r²SCAN+rVV10 run on zinc manganese sulfide ZnMnS2 [P-4m2, tetragonal] finished: largest atomic moment = 4.09 μB, magnetisation = 0.00 T, lead of parallel spins over the best other order = -136 meV per magnetic atom
r²SCAN+rVV10 run on Pca2_1 HfO2(100)/Fm-3m TiC(100) (remark: an idealized interface; this method failed its lab check) finished: inverse interface capacitance with frozen ions = 1.5 m²/F, added equivalent oxide thickness with frozen ions = 0.5 Å
r²SCAN+rVV10 with HSE06 band edges run on GaAlSb2 [P-4m2], interstitial Sb (remark: further charges may be stable) finished: zero phonon line (hole capture at charge -1) = 0.58 eV, relaxation energy (hole capture at charge -1) = 0.11 eV, mean phonon energy (hole capture at charge -1) = 24 meV, classical barrier to nonradiative capture (hole capture at charge -1) = 0.52 eV, emission peak if radiative (hole capture at charge -1) = 0.47 eV, emission width at 300 K (hole capture at charge -1) = 0.18 eV
r2SCAN meta-GGA run on lanthanum rhodium gallium arsenide LaRh2GaAs [P4/nmm, tetragonal] finished: electrons per atom (filled shells, Ga 4s) = 1.1, band centre from the Fermi level (filled shells, Ga 4s) = -6.71 eV, electrons per atom (filled shells, Ga 4p) = 2.0, band centre from the Fermi level (filled shells, Ga 4p) = -3.05 eV, electrons per atom (filled shells, As 4s) = 1.5, band centre from the Fermi level (filled shells, As 4s) = -12.06 eV
HSE06 hybrid DFT run on hafnium nickel antimonide Hf3Ni3Sb4 [I-43d, cubic] finished: magnetic moment = 0.0 μB per atom
optB88-vdW run on GeO6TiZn2 [R3, rhombohedral] finished: electron effective mass = 1.33 electron masses
r²SCAN+U+rVV10 run on rubidium lead manganese bromide Rb3PbMn2Br9 [P-3m1, trigonal] finished: electron mass (in the ab plane) = 0.35 m_e, electron mass (along c) = 0.50 m_e
r²SCAN+rVV10 run on CsCl-type ITl finished: bulk modulus = 24 GPa; vs expt.: ITl (Cmcm): bulk modulus 17.1 GPa
r²SCAN+rVV10 run on Cd(CH4N2S)2(SCN)2·2H2O [P-1, triclinic] finished: mean on site force constant (Cd) = 86 N/m, mean on site force constant (C) = 775 N/m, mean on site force constant (O) = 533 N/m, mean on site force constant (N) = 787 N/m, mean on site force constant (H) = 265 N/m, mean on site force constant (S) = 216 N/m
r2SCAN meta-GGA run on cesium carbide CsC10 [Im-3, cubic] finished: shear modulus = 15.7 GPa, Young's modulus = 40.1 GPa, Poisson ratio = 0.28, density = 3.02 g/cm³, hydrostatic bulk modulus = 30.3 GPa, universal anisotropy index = 0.06; vs expt.: density 3.08 g/cm³ (bcc, powder, X-ray Rietveld refinement)
r2SCAN meta-GGA run on Ba-Fe-Sn compound BaFeSn [P-1, triclinic] (remark: the magnetic order is undecided) finished: largest atomic moment = 2.96 μB, magnetisation = 0.35 T, size of the spin polarisation at Fermi level = 28 %
MACE-MPA-0 (machine-learned potential) run on YZrPd2Sb2 [P-3m1] finished: volume = 21 Å³ per atom
r²SCAN+U run on Na4Mn2O5 [Fddd] finished: rms displacement along one axis at 0 K (Na) = 0.060 Å, rms displacement along one axis at 0 K (Mn) = 0.038 Å, rms displacement along one axis at 0 K (O) = 0.056 Å
r²SCAN+U shifted to the HSE06 gap run on Ni2AlO2(BO3) [Pbam] finished: refractive index at long wavelengths = 1.85, electronic permittivity = 3.42, refractive index at 589 nm = 1.87, birefringence at long wavelengths = 0.089, birefringence at 589 nm = 0.098, Abbe number = 49
r2SCAN meta-GGA run on stillwellite-type BO5PSr finished: largest longitudinal e = 0.21 C/m², largest longitudinal d = 1.9 pC/N, largest shear d = 4.0 pC/N, size of hydrostatic d = 0.0 pC/N, largest longitudinal g = 27.6 mV m/N, largest thickness coupling k2 = 0.4 %
r²SCAN+rVV10 run on Sc3CF3 [R-3] finished: permittivity at 633 nm (ε1) = 4.1, permittivity at 633 nm (ε2) = 2.3
r²SCAN+U run on CrFLi2O2 [P-3m1, trigonal] finished: electron mass (in the ab plane) = 3.0 m_e
r²SCAN+rVV10 with HSE06 band edges run on 3R-WS2 [R3m], S vacancy, site 3a at 0 0 0.42 finished: unpaired electrons (charge 0) = 0.00, unpaired electrons (charge -1) = 1
r2SCAN meta-GGA run on melilite-type Be2O7SiY2 finished: vibrational free energy (50 K) = 90 meV/atom, vibrational free energy (100 K) = 90 meV/atom, vibrational free energy (200 K) = 84 meV/atom, vibrational free energy (298 K) = 73 meV/atom, vibrational free energy (600 K) = 6 meV/atom, vibrational free energy (1000 K) = -133 meV/atom
r²SCAN+U+rVV10 run on rubidium manganese iodide Rb7Mn2I11 [C2/c, monoclinic] finished: shear modulus = 6 GPa, Young's modulus = 14 GPa
HSE06 hybrid DFT run on MoO3 [P63/m], O vacancy, site 6h at 0.01 0.28 0.25 finished: transition level above valence band (+2/+1) = 2.14 eV, transition level below conduction band (+2/+1) = 2.18 eV, transition level above valence band (+1/0) = 3.37 eV, transition level below conduction band (+1/0) = 0.96 eV
HSE06 hybrid DFT run on C12H16ClN5O2S [P-1] finished: calculated least direct gap = 3.64 eV, calculated band gap with spin-orbit coupling = 3.62 eV
r2SCAN meta-GGA run on magnesium zirconium oxide Mg4Zr13O30 [P-1, triclinic], (113) surface finished: surface energy = 1.1 J/m²
r2SCAN meta-GGA run on scandium molybdenum nitride Sc5MoN6 [C2/m, monoclinic] finished: largest spin moment within a sphere = 1.17 μB
r²SCAN+rVV10 run on Cs3Na2NpCl9 [P-3m1] finished: site moments (Np) = 2.85 μB
r2SCAN meta-GGA run on Li2PdP2O7 [Imma], at 600 K finished: median free path (heat carriers) = 13 nm, median speed (heat carriers) = 2.4 km/s, median lifetime (heat carriers) = 4.6 ps
r²SCAN+U run on Fe8SiO12 [P21/m] finished: electron mass (along b) = 8.2 m_e
TPSS run on PbBi2S4 [Cmcm] finished: electron effective mass = 0.19 electron masses
r2SCAN meta-GGA run on Cd2SSe2Zn [Cmc2_1, orthorhombic] finished: bulk modulus = 59 GPa
r2SCAN meta-GGA run on Ag2Al [Cm] finished: reflectance (450 nm) = 65 %, reflectance (550 nm) = 68 %, reflectance (633 nm) = 66 %, reflectance (650 nm) = 66 %
r²SCAN+SOC run on Ca2LaNi9 [R-3m] finished: spin magnetisation = 0.16 T
HSE06 hybrid DFT run on τ1-Al3Fe3Si2 finished: calculated band gap = 0.0 eV